r2SCAN predicts that the rubidium titanium tungsten oxide Rb<sub>2</sub>TiW<sub>3</sub>O<sub>12</sub> (space group R-3m, rhombohedral) has a unit cell volume (hexagonal axes, Z = 3) of 805.1 Å³.
PBE gives the silver bismuth oxide AgBiO<sub>2</sub> (space group C2/c, monoclinic) a unit cell volume of 263.2 Å³, a number of formula units Z of 4 and a volume per atom of 16.45 Å³.
modified Tersoff (force field) predicts that c-elemental silicon has a unit cell volume of 160.0 Å³ and a number of atoms in the cell of 8.
PET-OMat-S (machine-learned potential) gives Cu4TiTe4 (space group I-42m) a unit cell volume (18 atoms) of 434.8 Å³.
HSE06 predicts that K<sub>3</sub>NbO<sub>2</sub>SeS (space group Cmm2, orthorhombic) has a unit cell volume of 930.8 Å³ and a number of formula units Z of 4.
LDA predicts that Ti<sub>4</sub>AlGeC<sub>2</sub> (space group P-6m2, hexagonal) has a conventional cell volume (Z = 1) of 104.0 Å³.
PET-OMATPES (a learned potential that was trained on r²SCAN), at its own relaxed structure and not DFT's predicts that intermetallic LuAg<sub>2</sub> (space group I4/mmm, tetragonal) has a volume of the conventional unit cell of 119.9 Å³, a number of atoms in the cell of 6 and a volume per atom of 19.99 Å³.
PET-OMAD-S (machine-learned potential) gives CsCl-type YCu a volume of the conventional unit cell of 40.14 Å³ and a number of atoms in the cell of 2.
rev-vdW-DF2 gives NO2 (space group P-1) a unit-cell volume (Z = 4) of 154.7 Å³.
PBE gives intermetallic LiCa<sub>2</sub>Fe<sub>2</sub> (space group C2/c, monoclinic) a unit-cell volume of 452.2 Å³ and a number of formula units Z of 4.
PET-MAD-S 1.6 (machine-learned potential) predicts that zinc-blende magnesium telluride has a volume of the unit cell (Z = 4) of 269.8 Å³.
r²SCAN+rVV10 predicts that Cu<sub>4</sub>MnCdSn<sub>2</sub>S<sub>8</sub> (space group Amm2, orthorhombic) has a unit cell volume (Z = 2) of 655.5 Å³.
r²SCAN+U gives ferric antimonate (FeSbO<sub>4</sub>) (space group P2<sub>1</sub>/c, monoclinic) a volume of the unit cell (12 atoms) of 133.6 Å³ and a volume per atom of 11.13 Å³.
r²SCAN+rVV10 gives the lanthanum iridium carbide LaIrC<sub>2</sub> (space group P4<sub>1</sub>, tetragonal) a unit-cell volume (16 atoms) of 241.4 Å³ and a volume per atom of 15.09 Å³.
PBEsol gives BaHOBr (space group P63mc) a volume of the conventional unit cell (8 atoms) of 182.8 Å³.
r2SCAN predicts that the strontium aluminum tungsten nitride Sr<sub>3</sub>AlWN<sub>5</sub> (space group P2<sub>1</sub>/c, monoclinic) has a cell volume V of 707.6 Å³ and a number of atoms in the cell of 40.
EAM (force field) predicts that intermetallic CoPtNi<sub>2</sub> (space group C2/m, monoclinic) has a cell volume V (8 atoms) of 92.97 Å³.
PET-MAD-S 1.6 (machine-learned potential) gives tantalum heminitride (Ta<sub>2</sub>N) (space group I4<sub>1</sub>/amd, tetragonal) a cell volume of 160.3 Å³ and a number of atoms in the cell of 12.
PET-OMat-S (machine-learned potential) gives SrCaMnSeO6 (space group I-4) (remark: not the ground state) a volume of the unit cell (Z = 2) of 242.1 Å³.
r²SCAN+rVV10 gives TlGaAs2 (space group Pmc21) a volume of the conventional unit cell (Z = 2) of 208.6 Å³.
MACE-MPA-0 (machine-learned potential) predicts that Ti3MoCu3 (space group R3m) has a unit cell volume (hexagonal axes, Z = 3) of 311.5 Å³ and a volume per atom of 14.84 Å³.
LDA gives the lanthanum platinum phosphide LaPt<sub>3</sub>P (space group P4mm, tetragonal) a unit cell volume of 88.35 Å³ and a number of atoms in the cell of 5.
PBEsol gives tetragonal perovskite barium titanium oxide a volume of the conventional unit cell (5 atoms) of 63.49 Å³.
PBEsol gives GaAlBP<sub>3</sub> (space group Imm2, orthorhombic) a unit-cell volume of 205.2 Å³, a number of formula units Z of 2 and a volume per atom of 17.10 Å³.
r²SCAN+rVV10 predicts that Mg3TeSeS (space group P21) has a unit cell volume of 323.2 Å³ and a number of formula units Z of 2.
PBE predicts that In8P7Sb (space group Cm) has a unit cell volume of 882.7 Å³ and a number of atoms in the cell of 32.
r2SCAN gives the vanadium niobium oxide VNbO<sub>4</sub> (space group P2<sub>1</sub>, monoclinic) a cell volume of 132.5 Å³, a number of atoms in the cell of 12 and a volume per atom of 11.04 Å³.
PBEsol gives HgCdSeTe (space group Pmm2, orthorhombic) a unit cell volume of 125.8 Å³, a number of atoms in the cell of 4 and a volume per atom of 31.46 Å³.
r²SCAN+rVV10 predicts that boussingaultite ((NH<sub>4</sub>)<sub>2</sub>Mg(SO<sub>4</sub>)<sub>2</sub>·6H<sub>2</sub>O) has a cell volume V (Z = 2) of 670.0 Å³.
r²SCAN+rVV10 gives intermetallic Lu<sub>5</sub>Ir<sub>2</sub> (space group C2/c, monoclinic) a unit cell volume (Z = 4) of 665.6 Å³.
rVV10 predicts that SrNb2Si2C (space group P4/mmm) has a cell volume of 111.0 Å³, a number of formula units Z of 1 and a volume per atom of 18.51 Å³.
PBEsol gives FeCN2 (space group R-3m) a unit cell volume (hexagonal axes, Z = 3) of 115.1 Å³ and a volume per atom of 9.592 Å³.